Computed values

crystal, space group, case, method, remark, result
HgP2, Pna21, -, r²SCAN, -, cell volume per atom 23.1 A^3/atom
Ba2LuAlSe5 (barium lutetium aluminum selenide), P-1, -, r²SCAN+rVV10, -, size of the Al NMR quadrupolar coupling CQ 4.66 MHz; frequency of the uppermost Al NQR line 1.26 MHz
α-boron trioxide, P3121, at 300 K, r²SCAN, -, wavenumber below which vibrational modes carry 50% of the heat current 123 cm⁻¹; wavenumber below which vibrational modes carry 90% of the heat current 550 cm⁻¹
DyNi2B2C, I4/mmm, -, r²SCAN, -, avg. Im ε_inter for λ from 800 to 2500 nm 20
LiAgGeO2, Iba2, -, r²SCAN, -, computed Eg^dir 1.35 eV
4H-SiC, P63mc, interstitial Ni, DD-RSH-CAM, further charges may be stable, emission bandwidth at 300 K for hole capture by a center of charge 0 0.48 eV
InMoF6, Fm-3m, -, r²SCAN+U, -, molybdenum site moment 1.77 μB
Cs2RbVOF5, I4mm, -, r²SCAN+U, -, energy above the ground-state hull 0.0 meV per atom; crystallographic density Dx 4.40 g/cm³
half-Heusler TiNiSb, -, -, r²SCAN, -, mean Ti Bader volume 11.3 Å³; mean Ni Bader volume 15.2 Å³; mean Sb Bader volume 25.3 Å³
Zn3HgSe2Te2, Amm2, -, HSE, -, strong-absorption onset (α = 10 μm⁻¹) 2.780 eV; optical reflectivity at a wavelength of 589 nm 23.25 %; n at 589 nm 2.844; extinction coefficient at 589 nm 0.218; n at 193 nm 1.997; extinction coefficient at 193 nm 2.216
Zn6TiO8 (zinc titanium oxide), Fm-3m, -, SevenNet-l3i5 (machine-learned potential), -, VRH shear modulus G 45.87 GPa; E_VRH 124.7 GPa; c11 190.0 GPa; c12 126.3 GPa; c44 58.57 GPa; Poisson's ratio (Voigt–Reuss–Hill average) 0.359
Tl6UO12 (thallium uranium oxide), R-3, -, r²SCAN, -, elastic stiffness C15 6.2 GPa
Pd-Au-Zn compound Pd6Au5Zn, Immm, "platinum on the gold site (site 2 of 3), 4% Pt", GGA-PBEsol, -, "unit-cell parameter a 4.025 angstrom; b 7.599 angstrom; cell length c 12.08 angstrom; doped-site bond distance d_avg, averaged over the 12 nearest neighbours 2.793 angstrom; lattice volume change on a per-atom basis -0.352 %"
Mg2(AsO4)F, Cc, -, r²SCAN, -, elastic stiffness C11 161 GPa; elastic stiffness C12 64.2 GPa; elastic stiffness C13 84.5 GPa; elastic stiffness C22 209 GPa; elastic stiffness C23 63.3 GPa; elastic stiffness C33 199 GPa
KRhHCl6, P1, -, r²SCAN+rVV10, -, NN H–Cl separation 1.40 angstrom; NN Rh–Cl separation 2.29 angstrom; NN K–Cl separation 3.10 angstrom
C4H4Li2O6 (lithium tartrate), P21/c, -, HSE, -, computed Eg^dir 6.22 eV; computed band gap including spin-orbit coupling 6.22 eV
MgZr5Zn4, P4/mmm, -, r²SCAN, -, cell volume per atom 19.0 A^3/atom
AgLaPdPtAl2, P2/m, 1 + 1 superlattice, HSE, -, DOS within ~0.4 eV of EF 0.437 states/eV per atom
Zn2GeF8, C2/m, -, r²SCAN, -, band gap pressure coefficient 23.0 meV/GPa; computed change in band gap per unit volumetric strain -1.83 eV; computed volume deformation potential of the minimum direct band gap -1.82 eV; bulk modulus B 79.4 GPa
Ca2Nb2O7, P21, at 600 K, r²SCAN, -, third-order force as a percentage of the second-order force for classical thermal displacements 21; percentage contribution of four-phonon processes to the scattering of heat-carrying phonons 12; off-diagonal contribution to lattice thermal conductivity in percent 59
La4SnGe3 (lanthanum tin germanide), Cm, -, SCAN, -, DOS within ~0.2 eV of EF 0.761 states/eV per atom
Sr3GeO, Pnma, electrons, r²SCAN with spin–orbit coupling, "The undoped crystal's own electrons and holes change the coefficient by 10 μV/K or more up to 10¹⁸ per cm³ at 600 K and up to 10¹⁹ at 900 K, and the second set's often at heavier doping and lower temperature too. Those values hang on the gap, and on giving electrons and holes the same relaxation time. r2SCAN usually makes a gap too narrow. HSE06 gives these bands a gap of 0.70 eV", "S (600 K, doping 1e+18 cm⁻³) -469 μV/K; S (600 K, doping 1e+19 cm⁻³) -297 μV/K; S (600 K, doping 1e+20 cm⁻³) -138 μV/K"
SrZnAl3, I4mm, -, r²SCAN, -, real relative permittivity (n² − k²) at 633 nm 3.6; imaginary part of the dielectric function at 633 nm 29
HfVMo, Imma, -, r²SCAN, -, real relative permittivity (n² − k²) at 633 nm 2.1; imaginary part of the dielectric function at 633 nm 37
V-Mo-Al compound V4MoAl, P4/mmm, -, r²SCAN, without LO-TO splitting, highest optical phonon frequency at Γ 350 cm⁻¹
Cu2MgSiS4, Pmn21, "nitrogen on the sulfur site, site 2a at 0 0.7 0.34", r²SCAN with HSE06 band edges, further charges may be stable, unpaired-electron count n_unp at a net charge of 0 1; unpaired-electron count n_unp at a net charge of -1 0.00
In3AsP2, Cc, "interstitial hydrogen atom, in the growth that favours it most", r²SCAN+rVV10 with HSE06 band edges, -, defect formation energy at mid-gap 1.47 eV
Fe-Ru-Pd-Al compound FeRuPd2Al4, P4/mmm, "double counting: fixed, bands: pbesol, kelvin: 600", PBEsol+DMFT at 600 K with a fixed double counting, -, "magnetic-ion character at the poorer band edge in DMFT, set to 0 if gapless or if a wide band determines the gap 0.00 %"
Mg2CdZnO4 (magnesium cadmium zinc oxide), I-42m, -, GGA-PBEsol, -, computed min. direct gap 1.346 eV
Mg4MnO5, C2/m, -, r²SCAN+U, -, "O rms displacement from equilibrium along a, ⟨u_a²⟩^(1/2), at 298 K 0.066 angstrom; √⟨u_b²⟩ of O at 298 K 0.065 angstrom; root mean square atomic displacement (O, ∥ c, 298 K) 0.066 angstrom"
C17H16N2, P-1, "carbon vacancy, site 2i at 0.15 0.85 0.67", r²SCAN+rVV10 with HSE06 band edges, -, unpaired-electron count n_unp at a net charge of 0 0.00; unpaired-electron count n_unp at a net charge of -1 1
ZrWSe4 (zirconium tungsten selenide), P2/m, -, r²SCAN+rVV10, -, computed band-gap energy 0.00 eV